[r²SCAN+rVV10 and r²SCAN] MgGa2Te3Se (P1): electron polaron coupling constant α = 0.535, polaron binding energy for electrons = 15 meV, electron polaron effective mass = 0.44 m₀, average LO phonon energy = 28 meV
[r²SCAN+rVV10 and r²SCAN] orthorhombic C3H5NO2SZn (P212121): electron polaron coupling constant α = 4.47, polaron binding energy for electrons = 134 meV, Fröhlich electron-phonon coupling parameter for holes = 4.55, Eb (hole polaron) = 135 meV, effective mass of the hole polaron = 6.4 m₀
[r2SCAN meta-GGA] orthorhombic BaCaTi2O6 (Amm2): electron polaron coupling constant α = 2.45, polaron binding energy for electrons = 196 meV, electron polaron effective mass = 1.7 m₀, Fröhlich electron-phonon coupling parameter for holes = 3.21, Eb (hole polaron) = 259 meV, effective mass of the hole polaron = 4.3 m₀
[r2SCAN meta-GGA] tetragonal YCu2ScO2Se2 (P4mm): electron polaron coupling constant α = 2.90, polaron binding energy for electrons = 99 meV, Fröhlich electron-phonon coupling parameter for holes = 2.05, Eb (hole polaron) = 70 meV, average LO phonon energy = 33 meV
[r²SCAN+rVV10 and r²SCAN] orthorhombic TaI2Cl2 (Immm): electron polaron coupling constant α = 1.97, polaron binding energy for electrons = 44 meV, electron polaron effective mass = 2.9 m₀, average LO phonon energy = 21 meV
[r2SCAN meta-GGA] monoclinic InGa2AlO6 (C2/c): electron polaron coupling constant α = 1.33, polaron binding energy for electrons = 98 meV, electron polaron effective mass = 0.37 m₀, Fröhlich electron-phonon coupling parameter for holes = 4.46, Eb (hole polaron) = 350 meV, average LO phonon energy = 72 meV
[r2SCAN meta-GGA] Li2CeN2 (P-3m1): electron polaron coupling constant α = 5.04, Fröhlich electron-phonon coupling parameter for holes = 1.34, Eb (hole polaron) = 91 meV, effective mass of the hole polaron = 1.3 m₀, average LO phonon energy = 67 meV
[r2SCAN meta-GGA] monoclinic Na2BeF4 (P21/c): electron polaron coupling constant α = 4.68, polaron binding energy for electrons = 257 meV, electron polaron effective mass = 2.1 m₀, average LO phonon energy = 51 meV